DFT results

Task: estimate the HSE06 result for triclinic Pd3Co4FeB8 [P1, no. 1].
Answer: volume of the conventional unit cell 136.6 Å³ and number of formula units Z 1

Q: What does OFR2 give for tetragonal ScTe [P4/nmm, no. 129]?
A: The unit cell volume is 98.50 Å³ and the number of formula units Z is 2.

Task: estimate the r²SCAN+rVV10 result for monoclinic ScK3H2F4 [C2/m, no. 12].
Answer: unit cell volume 345.8 Å³, number of atoms in the cell 20 and volume per atom 17.29 Å³

Task: estimate the r²SCANh result for rhombohedral Ta7Li4TeO22 [R-3, no. 148].
Answer: conventional cell volume (hexagonal axes) 2450 Å³, number of formula units Z 6 and volume per atom 12.01 Å³

Q: What does r²SCAN+rVV10 give for trigonal IrHgRbCl6 [P312, no. 149]?
A: The conventional cell volume (Z = 1) is 265.1 Å³.

Q: What does r2SCAN give for trigonal ZnPbSeTe [P3m1, no. 156]?
A: The volume of the unit cell is 131.0 Å³ and the number of atoms in the cell is 4.

Task: estimate the MACE-MPA-0 (machine-learned potential) result for O3-CoNaO2.
Answer: conventional cell volume (hexagonal axes, 12 atoms) 120.2 Å³

Task: estimate the BEEF-vdW result for trigonal Ti3Se5Te [P31m, no. 157].
Answer: unit cell volume (9 atoms) 223.4 Å³ and volume per atom 24.82 Å³

Task: estimate the r2SCAN result for NiCoO3 [R-3].
Answer: volume of the conventional unit cell (hexagonal axes) 261.9 Å³ and number of atoms in the cell 30

Q: What does r2SCAN give for tetragonal BaTe2S [P-421m, no. 113]?
A: The volume of the unit cell is 271.8 Å³, the number of atoms in the cell is 8 and the volume per atom is 33.98 Å³.

Q: What does r2SCAN give for orthorhombic Pt3Ta2Se8 [Pbam, no. 55]?
A: The unit cell volume is 607.4 Å³ and the number of atoms in the cell is 26.

Q: What does r²SCAN+rVV10 give for tetragonal AuYO [P4/nmm, no. 129]?
A: The volume of the conventional unit cell (6 atoms) is 105.3 Å³.

Task: estimate the r²SCAN+rVV10 result for Sr4Ge4SeS7 [P21].
Answer: volume of the unit cell 765.8 Å³ and number of atoms in the cell 32

Q: What does r2SCAN give for trigonal Al3Cu5Ir4 [P3m1, no. 156]?
A: The unit cell volume is 158.0 Å³ and the number of formula units Z is 1.

Q: What does PET-OMat-S (machine-learned potential) give for TaO2 [P21/c]?
A: The unit cell volume is 143.9 Å³ and the number of formula units Z is 4.

Task: estimate the r2SCAN result for hexagonal Ga2W4C3 [P63/mmc, no. 194].
Answer: volume of the unit cell (Z = 2) 223.0 Å³

Task: estimate the PBE+D3(BJ) result for trigonal Zr5S8Se2 [P-3m1, no. 164].
Answer: unit-cell volume 334.4 Å³, number of atoms in the cell 15 and volume per atom 22.30 Å³

Task: estimate the HSE12+SOC result for tetragonal Ga2RuCa [P4/mmm, no. 123].
Answer: volume of the conventional unit cell (Z = 1) 71.19 Å³

Task: estimate the r2SCAN result for monoclinic PbSn3Pd2Ca2 [Cm, no. 8].
Answer: unit cell volume (Z = 2) 381.1 Å³

Task: estimate the r2SCAN result for WV2C3 [Amm2].
Answer: unit cell volume (12 atoms) 116.1 Å³

Task: estimate the HSEsol result for monoclinic Ni5Ti [C2/m, no. 12].
Answer: unit cell volume (12 atoms) 128.7 Å³

Q: What does SevenNet-0 (machine-learned potential) give for MgSn2O4 [C2/m]?
A: The volume of the conventional unit cell (28 atoms) is 396.3 Å³.

Q: What does PBEsol give for CuAl3 [I4/mmm]?
A: The unit cell volume is 118.4 Å³ and the number of formula units Z is 2.

Q: What does PET-OMAD-S (machine-learned potential) give for hexagonal AlHf3B8 [P6/mmm, no. 191]?
A: The volume of the conventional unit cell (Z = 1) is 113.6 Å³.

Q: What does PET-MAD-S 1.6 (machine-learned potential) give for monoclinic MoNbW2Ge2Si6 [Pm, no. 6]?
A: The unit cell volume is 168.0 Å³ and the number of formula units Z is 1.

Q: What does PET-OMat-S (machine-learned potential) give for orthorhombic Cu2MoTi [Pmmm, no. 47]?
A: The cell volume V (4 atoms) is 55.71 Å³.

Task: estimate the GFN1-xTB (tight binding) result for NiAs-type AlAs [P63/mmc] (remark: doubtful: it relaxed to a cell whose proportions differ from the given one's by over 8%).
Answer: conventional cell volume (4 atoms) 66.94 Å³

Q: What does LDA give for bcc Li?
A: The volume of the conventional unit cell is 37.91 Å³ and the number of atoms in the cell is 2.

Task: estimate the r2SCAN result for hexagonal MgS [P63mc, no. 186].
Answer: unit cell volume (12 atoms) 271.0 Å³

Q: What does r2SCAN give for triclinic NbLi4O5 [P1, no. 1]?
A: The volume of the conventional unit cell (20 atoms) is 191.6 Å³ and the volume per atom is 9.580 Å³.

Q: What does r2SCAN give for CaMnSn [P4/nmm] (remark: not the ground state)?
A: The cell volume (Z = 2) is 153.9 Å³.

Task: estimate the HSE06+D3 result for trigonal Sn2PdS6 [P-31m, no. 162].
Answer: unit cell volume (Z = 1) 185.2 Å³ and volume per atom 20.58 Å³